Simulation summary

crystal; space group; case; theory; remark; result
LaH2Br; R-3m; at 4.5 GPa; DFT (LDA); -; lowest optical phonon at the zone centre (negative if imaginary) 49.31 cm⁻¹
Dy4Se3; R-3m; (01-18) surface; DFT (r2SCAN); on (01−18), next to Dy; "barrier to splitting adsorbed H2 in r2SCAN 0.04 eV; energy of H2's fragments side by side in r2SCAN -1.80 eV; transition-state energy for splitting H2 in r2SCAN -0.13 eV"
NaCa2Se; P4/nmm, no. 129; -; DFT (r2SCAN); -; "density 2.26 g/cm³; cohesive energy 3.01 eV/atom; states at Fermi level 0.414 per eV per atom"
HfZr2Ni3PdAs4; Pm, no. 6; -; DFT (r2SCAN); -; "electrons per atom (filled shells, Hf 5d) 3.2; band centre from the Fermi level (filled shells, Hf 5d) -3.28 eV; electrons per atom (filled shells, Zr 4d) 3.1; band centre from the Fermi level (filled shells, Zr 4d) -3.08 eV; electrons per atom (filled shells, Ni 3d) 8.9; band centre from the Fermi level (filled shells, Ni 3d) -2.23 eV"
Lu3O; P63/mcm, no. 193; -; SevenNet-0 (machine-learned potential); -; bulk modulus 185 GPa
PtZrSnSe6; P312, no. 149; lattice parameters set to HfZrSnSe6 values; LDA+U; -; theoretical band gap 0.30 eV
NaICl4; C2/c; -; r2SCAN+rVV10; -; "energy above hull 21 meV/atom; cohesive energy 2.24 eV/atom; density 2.73 g/cm³; formation energy with spin-orbit coupling -0.933 eV/atom"
Na2EuMgSb2; Pmc21, no. 26; -; r2SCAN+rVV10; -; "hole mass (along c) 1.9 m_e; hole mass (along a) 3.0 m_e; hole mass (along b) 28 m_e"
SrPb2Br5Cl; Cm, no. 8; -; PET-OMat-S (machine-learned potential); -; "shear modulus (Hill average) 6.27 GPa; Young's modulus (Hill average) 16.12 GPa; Poisson's ratio (Hill average) 0.285; longitudinal speed of sound in a polycrystal 2.101 km/s; transverse speed of sound in a polycrystal 1.153 km/s; elastic Debye temperature 115.2 K"
Sc2MgMnC; P4/mmm, no. 123; -; DFT (r2SCAN); -; "field gradient Vzz (Sc) -8.35 ×10²¹ V/m²; field gradient's asymmetry (Sc) 0.20; quadrupole coupling size (Sc) 44.4 MHz; highest NQR line (Sc) 9.48 MHz; field gradient Vzz (Mg) -0.32 ×10²¹ V/m²; field gradient's asymmetry (Mg) 0.00"
CaAgIn4; Cmcm, no. 63; -; DFT (r2SCAN); -; "field gradient Vzz (Ca) 1.23 ×10²¹ V/m²; field gradient's asymmetry (Ca) 0.33; quadrupole coupling size (Ca) 1.22 MHz; highest NQR line (Ca) 0.258 MHz; field gradient Vzz (Ag) 0.86 ×10²¹ V/m²; field gradient's asymmetry (Ag) 0.39"
Li2AlVO4; P-1; -; r2SCAN+U; -; "electron density of states mass 8.6 m_e; effective density of conduction states at 300 K 6.3e+20 per cm³; distance to the next conduction band of its spin 0.10 eV; hole mass 13 m_e; hole density of states mass 15 m_e; effective density of valence states at 300 K 1.4e+21 per cm³"
YIr5Si2; Immm, no. 71; -; DFT (r2SCAN); -; resistivity times mean free path along worst axis 15.1 ×10⁻¹⁶ Ω m²
Y3AgO6; P-1, no. 2; valence-band holes; HSE06 with spin–orbit coupling; -; "Seebeck coefficient at 600 K (doping 1e+18 per cm³) 754 μV/K; Seebeck coefficient at 600 K (doping 1e+19 per cm³) 555 μV/K; Seebeck coefficient at 600 K (doping 1e+20 per cm³) 357 μV/K; Seebeck coefficient at 600 K (doping 1e+21 per cm³) 157 μV/K"
Hf8Ru3Pd; P4/mmm; -; MS0; -; volume 18.2 Å³ per atom
WIr; P4/nmm, no. 129; -; DFT (PBEsol); -; phonon-limited resistivity at 300 K 34.7 μΩ cm